Crystal & Space group & Theory & Result \\
\hline
ordered In0.5Al1.5NAs & P3m1, no. 156 & PET-MAD-S 1.6 (machine-learned potential) & cell volume V 139.2 Å³; number of atoms in the cell 8 \\
SrZrNi4P4 & C2/m, no. 12 & SevenNet-l3i5 (machine-learned potential) & cell volume V 286.2 Å³; number of atoms in the cell 20 \\
bcc Fe & Im-3m & GGA-PBEsol & cell volume V 21.93 Å³; number of atoms in the cell 2 \\
Ti3Al7 & C2/m & EAM (force field) & cell volume V (Z = 2) 341.9 Å³ \\
CaNi2Cu3 & P6/mmm, no. 191 & r²SCAN & cell volume V 84.18 Å³; number of atoms in the cell 6 \\
CsCeAuS3 & P21/m, no. 11 & r2SCAN+rVV10 & cell volume V 344.0 Å³; number of formula units Z 2; volume per atom 28.67 Å³ \\
NiSeCl & Pmmn & r2SCAN+rVV10 & cell volume V 115.0 Å³; number of formula units Z 2 \\
MnMoO4 & I41md, no. 109 & r2SCAN+U & cell volume V 259.4 Å³; number of atoms in the cell 24 \\
Pd20Hg3P6 & Fm-3m, no. 225 & r²SCAN & cell volume V 1770 Å³; number of formula units Z 4 \\
ZrMo7Si8 & Pmmm, no. 47 & GGA-PBEsol & cell volume V (16 atoms) 231.9 Å³ \\
CsCl-type LaCd & Pm-3m, no. 221 & r²SCAN & cell volume V 60.66 Å³; number of formula units Z 1 \\
Ta5W & P2/m & PET-MAD-S 1.6 (machine-learned potential) & cell volume V 106.1 Å³; number of atoms in the cell 6 \\
Na2CuBiF6 & P4/mmm, no. 123 & GGA-PBE & cell volume V 183.8 Å³; number of formula units Z 1; volume per atom 18.38 Å³ \\
WRe & Cmmm & EAM (force field) & cell volume V (Z = 2) 59.13 Å³ \\
W2Ag & Fmmm, no. 69 & LDA & cell volume V (12 atoms) 187.4 Å³ \\
GdRuGe2 & P21/m, no. 11 & MACE-MPA-0 (machine-learned potential) & cell volume V 158.7 Å³; number of formula units Z 2 \\
PtGaGe & F-43m, no. 216 & r2SCAN+rVV10 & cell volume V 210.2 Å³; number of atoms in the cell 12 \\
TaIr3O8 & R-3, no. 148 & GGA-PBEsol & cell volume V (hexagonal axes) 354.9 Å³; number of formula units Z 3; volume per atom 9.858 Å³ \\
AgSbO3 & C2/c & GGA-PBE & cell volume V (40 atoms) 701.2 Å³ \\
BaCr2SnS5 & P-1 & r²SCAN & cell volume V 1335 Å³; number of formula units Z 6 \\
Co2Ni5Pt3Cu6 & P1 & EAM (force field) & cell volume V (16 atoms) 185.9 Å³; volume per atom 11.62 Å³ \\
Pt2SnPb & P-6m2, no. 187 & HISS & cell volume V (Z = 1) 83.09 Å³ \\
MgInNO & Pmc21, no. 26 & LDA & cell volume V 110.1 Å³; number of atoms in the cell 8 \\
Zr3TlC & Pm-3m, no. 221 & r²SCAN & cell volume V (Z = 1) 95.50 Å³ \\